{"compound": "HgSe₄Ti₂", "space_group": "C2/m, monoclinic", "method": "r2SCAN+rVV10", "states at Fermi level with spin-orbit coupling [per eV per atom]": 0.18}
{"compound": "ordered ZrTaSe₀.₅S₀.₅Te₃", "space_group": "P3m1, trigonal", "system": "superlattice with a 1 + 1 repeat", "method": "r2SCAN+D3(BJ)", "volume [Å³/atom]": 27.2}
{"compound": "ErNiSn", "space_group": "Pnma, orthorhombic", "method": "r2SCAN with the coupling to phonons", "Sommerfeld coefficient γ in r2SCAN [mJ/(mol K²)]": 5.00}
{"compound": "CoInPdSc", "space_group": "F-43m, cubic", "method": "DFT-r2SCAN", "interband ε2 (3 eV)": 9.3, "interband ε2 (5 eV)": 8.2}
{"compound": "Ca₀.₂₅Sr₀.₇₅SiO₃", "space_group": "P-1, triclinic", "system": "random solid solution", "method": "DFT-HSE06", "calculated band gap with spin-orbit coupling [eV]": 6.25, "calculated gap bowing [eV]": 0.25}
{"compound": "AgAl₅Y₆", "space_group": "Cmmm, orthorhombic", "method": "DFT-r2SCAN", "unscreened plasma energy of free electrons [eV]": 2.86, "least unscreened plasma energy over polarisations [eV]": 2.73, "lowest plasmon [eV]": 13.12, "plasmonic quality −ε1/ε2 at 633 nm": 0.03, "sunlight absorbed by an opaque piece [%]": 44, "daylight through a 10 nm film [%]": 20}
{"compound": "CrN₂", "space_group": "P-6m2, hexagonal", "system": "hole transport", "method": "HSE06 with spin–orbit coupling", "Seebeck coefficient at 600 K (doping 1e+18 per cm³) [μV/K]": 366, "Seebeck coefficient at 600 K (doping 1e+19 per cm³) [μV/K]": 321, "Seebeck coefficient at 600 K (doping 1e+20 per cm³) [μV/K]": 158, "Seebeck coefficient at 600 K (doping 1e+21 per cm³) [μV/K]": 56}
{"compound": "AlIr₄Sc₃", "space_group": "Pmmm, orthorhombic", "method": "DFT-r2SCAN", "nearest neighbours (Ir–Al) [Å]": 2.65, "nearest neighbours (Sc–Ir) [Å]": 2.69}
{"compound": "AgHgSbSe₂", "space_group": "P2₁/m, monoclinic", "method": "HSE06 with spin–orbit coupling", "undoped conductivity over relaxation time (third, 300 K) [×10¹⁸ per Ω m s]": 0.0011, "undoped conductivity over relaxation time (third, 600 K) [×10¹⁸ per Ω m s]": 0.094, "undoped conductivity over relaxation time (third, 900 K) [×10¹⁸ per Ω m s]": 0.52}
{"compound": "CsTmCoS3", "space_group": "Cmcm", "system": "at 300 K", "method": "r2SCAN+rVV10", "lattice thermal conductivity [W/(m K)]": 2.7, "isotopically pure lattice thermal conductivity [W/(m K)]": 2.7, "lattice thermal conductivity in 100 nm grains [W/(m K)]": 2.0, "lattice thermal diffusivity [mm²/s]": 1.8, "isochoric heat capacity [MJ/(m³ K)]": 1.50, "heat capacity weighted anharmonic linewidth percent of frequency": 1.3}
{"compound": "Cu₂MgY₂", "space_group": "P4/mbm, tetragonal", "method": "DFT-r2SCAN", "bulk modulus [GPa]": 65}
{"compound": "CCl₂N₂Sr₂", "space_group": "C2/m, monoclinic", "system": "Cl vacancy", "method": "r2SCAN with HSE06 band edges", "unpaired electrons (charge +1)": 0.00, "unpaired electrons (charge 0)": 1, "unpaired electrons (charge -1)": 0.00}
{"compound": "AsLa₂Pd₂Si(11-20) surface", "space_group": "P-6m2, hexagonal", "system": "4.3 Å thick film", "method": "DFT-r2SCAN", "density of states within about 0.2 eV of the Fermi level [states/eV per atom]": 0.710}
{"compound": "C2/m MnPS₃ (001)/P6₃/mmc MoTe₂ (0001)", "method": "r2SCAN+rVV10", "work of separation [J/m²]": 0.291, "shortest distance across [Å]": 3.87, "interface dipole [eV]": -0.111}
{"compound": "Hf3TiRu2", "space_group": "P4/mmm", "method": "DFT-r2SCAN", "states at the Fermi level [per eV per atom]": 0.68}
{"compound": "ordered Hf₀.₅Ti₀.₅B₂", "space_group": "P6/mmm, hexagonal", "method": "DFT (LDA)", "energy of formation [eV/atom]": -1.13}
{"compound": "ordered MgIn₀.₅Al₀.₅F₄", "space_group": "C2/m, monoclinic", "method": "DFT-r2SCAN", "bulk modulus [GPa]": 37}
{"compound": "ordered Cd₀.₅Zn₁.₅AsCl", "space_group": "Pmc2₁, orthorhombic", "method": "r2SCAN+rVV10", "bulk modulus [GPa]": 37}
{"compound": "B₃H₁₂KN₂", "space_group": "Cmcm, orthorhombic", "method": "DFT-HSE06", "calculated least direct gap [eV]": 6.72, "calculated band gap with spin-orbit coupling [eV]": 6.72}
{"compound": "Ba₂FeIr₃O₁₂", "space_group": "R-3m, rhombohedral", "method": "DFT-r2SCAN", "electrons per atom (filled shells, Ba 5p)": 5.9, "band centre from the Fermi level (filled shells, Ba 5p) [eV]": -12.51, "electrons per atom (filled shells, Fe 3d)": 5.7, "band centre from the Fermi level (filled shells, Fe 3d) [eV]": -4.92, "electrons per atom (filled shells, Ir 5d)": 6.3, "band centre from the Fermi level (filled shells, Ir 5d) [eV]": -4.43}
{"compound": "Ag2Mo2O7", "space_group": "P-1", "system": "Cd on Ag's site, site 2i at 0.23 0.73 0.54", "method": "DFT-HSE06", "remark": "further charges may be stable", "transition level above valence band (+1/0) [eV]": 2.49, "transition level below conduction band (+1/0) [eV]": 0.60}
{"compound": "HfRu₃TaTi", "space_group": "P3m1, trigonal", "method": "SOGGA", "density of states within about 0.2 eV of the Fermi level [states/eV per atom]": 0.606}
{"compound": "TeV", "space_group": "P4/nmm, tetragonal", "method": "r2SCAN+rVV10 shifted to the HSE06 gap", "calculated onset above band gap [eV]": 0.33}
{"compound": "I4/m Nb₅Te₄ (110)/P4mm BaTiO₃ (210)", "method": "r2SCAN+rVV10", "shortest distance across [Å]": 1.85, "interface dipole [eV]": 0.83}
{"compound": "Al₂Cl₈Yb", "space_group": "I4₁/acd, tetragonal", "method": "r2SCAN+rVV10", "bulk over shear modulus": 5.70, "longitudinal sound speed [km/s]": 2.67, "transverse sound speed [km/s]": 1.01, "mean sound speed [km/s]": 1.14, "Debye temperature [K]": 112, "minimum lattice thermal conductivity [W/(m K)]": 0.28}
{"compound": "SrNpN3", "space_group": "C2/m", "method": "DFT-HSE06", "calculated band gap [eV]": 1.19}
{"compound": "BFeMn", "space_group": "Cmcm, orthorhombic", "method": "DFT-r2SCAN", "plasma frequency [eV]": 4.04, "rms Fermi velocity [×10⁵ m/s]": 3.68, "resistivity times mean free path [×10⁻¹⁶ Ω m²]": 11.8, "lowest plasma frequency [eV]": 3.34, "highest plasma frequency [eV]": 4.44, "resistivity times mean free path along best axis [×10⁻¹⁶ Ω m²]": 9.50}
{"compound": "Sc4AsPSe2", "space_group": "P2/m", "method": "DFT-r2SCAN", "field gradient Vzz (As) [×10²¹ V/m²]": 0.23, "field gradient's asymmetry (As)": 0.33, "quadrupole coupling size (As) [MHz]": 1.74, "highest NQR line (As) [MHz]": 0.884, "field gradient Vzz (P) [×10²¹ V/m²]": 0.20, "field gradient's asymmetry (P)": 0.79}
{"compound": "ordered In₀.₇₅Al₀.₂₅As", "space_group": "P3m1, trigonal", "method": "AM05", "lowest optical phonon at the zone centre (negative if imaginary) [cm⁻¹]": 37.21}
{"compound": "AsNbP", "space_group": "Cm, monoclinic", "method": "PET-OMAD-S (machine-learned potential)", "bulk modulus [GPa]": 134}
{"compound": "Ti3P-type SiTa₃", "method": "DFT-r2SCAN", "elastic constant (C11) [GPa]": 325, "elastic constant (C12) [GPa]": 194, "elastic constant (C13) [GPa]": 152, "elastic constant (C33) [GPa]": 343, "elastic constant (C44) [GPa]": 103, "elastic constant (C66) [GPa]": 117}
{"compound": "FeGe₃Pd₂", "space_group": "Pnma, orthorhombic", "method": "DFT-r2SCAN", "largest atomic moment [μB]": 2.02, "lead of parallel spins over the best other order [meV per magnetic atom]": -67}